Simulation summary

| formula | symmetry | functional | remark | B/G | longitudinal wave velocity [km/s] | S-wave velocity VS [km/s] | mean sound velocity vm [km/s] | ΘD [K] | κ_min [W m⁻¹ K⁻¹] |
|---|---|---|---|---|---|---|---|---|---|
| Cu2ZnSiTe2Se2 | C2, #5 | r2SCAN | - | 2.15 | 4.30 | 2.30 | 2.57 | 267 | 0.60 |
| La2IrCu | Amm2, #38 | r2SCAN | metallic, and in good metals electrons carry most of the heat | 3.93 | 3.27 | 1.43 | 1.61 | 165 | 0.41 |
| Ti6MnP2 | P-62m, #189 | r2SCAN | metallic, and in good metals electrons carry most of the heat | 1.65 | 7.18 | 4.15 | 4.61 | 557 | 1.4 |
| Ba3Fe2RhO9 | P-3m1, #164 | r²SCAN+U | - | 2.01 | 5.97 | 3.27 | 3.64 | 460 | 1.3 |
| Cr2RhIr | Cmmm | r2SCAN | metallic, and in good metals electrons carry most of the heat | 1.79 | 5.45 | 3.09 | 3.43 | 428 | 1.1 |
| La3InO3 | C2/m, #12 | r2SCAN | metallic, and in good metals electrons carry most of the heat | 2.18 | 4.53 | 2.42 | 2.70 | 284 | 0.65 |
| La2Co2SnC | Immm, #71 | r2SCAN | metallic, and in good metals electrons carry most of the heat | 2.85 | 4.22 | 2.06 | 2.32 | 253 | 0.63 |
| Ba4Bi3InO12 | Im-3m, #229 | r2SCAN | metallic, and in good metals electrons carry most of the heat | 1.69 | 5.36 | 3.08 | 3.43 | 405 | 1.0 |
| yttrium molybdate | Pba2, #32 | r2SCAN | - | 1.49 | 4.81 | 2.86 | 3.17 | 370 | 0.90 |
| Ti3Pd4Al2 | C2/m, #12 | r2SCAN | metallic, and in good metals electrons carry most of the heat | 3.80 | 5.29 | 2.34 | 2.64 | 317 | 0.90 |
| BaTe4O9 | C2/c, #15 | r2SCAN | - | 1.83 | 3.27 | 1.84 | 2.05 | 236 | 0.58 |
| Fe2Ge | P-3m1, #164 | r2SCAN | metallic, and in good metals electrons carry most of the heat | 4.82 | 4.68 | 1.89 | 2.14 | 275 | 0.88 |
| AgAlSnS4 | I-4, #82 | r2SCAN | - | 2.15 | 3.93 | 2.10 | 2.35 | 242 | 0.54 |
| Ti2VGa | Ama2, #40 | r2SCAN | metallic, and in good metals electrons carry most of the heat | 1.86 | 6.02 | 3.36 | 3.74 | 447 | 1.1 |
| Cs2SnSe3 | C2/m | r²SCAN+rVV10 | - | 2.94 | 2.21 | 1.07 | 1.20 | 105 | 0.21 |
| MgScSe2 | P-3m1, #164 | r2SCAN | metallic, and in good metals electrons carry most of the heat | 1.68 | 5.43 | 3.13 | 3.47 | 378 | 0.87 |
| CuInSiTe4 | I-4 | r²SCAN+rVV10 | - | 1.90 | 3.26 | 1.81 | 2.02 | 191 | 0.39 |
| V2MoTe6 | C2/m, #12 | r²SCAN+rVV10 | metallic, and in good metals electrons carry most of the heat | 1.56 | 2.99 | 1.76 | 1.95 | 197 | 0.42 |
| Ba2PtGa | P21/m, #11 | r2SCAN | metallic, and in good metals electrons carry most of the heat | 6.45 | 2.38 | 0.85 | 0.97 | 90 | 0.22 |
| Pd3TiSe4 | P-43m, #215 | r²SCAN+rVV10 | metallic, and in good metals electrons carry most of the heat | 4.23 | 2.71 | 1.15 | 1.30 | 134 | 0.34 |
| CoGaAlO4 | P41 | r²SCAN+U | - | 2.10 | 8.12 | 4.38 | 4.89 | 680 | 2.1 |
| GaAl | P-1, #2 | r2SCAN | metallic, and in good metals electrons carry most of the heat | 5.13 | 4.37 | 1.72 | 1.95 | 228 | 0.67 |
| RhGe13Si17P | Pm, #6 | r2SCAN | metallic, and in good metals electrons carry most of the heat | 1.53 | 6.54 | 3.86 | 4.28 | 462 | 1.0 |
| DyNiGe3 | Cmmm | r2SCAN | metallic, and in good metals electrons carry most of the heat | 1.57 | 4.94 | 2.90 | 3.22 | 367 | 0.88 |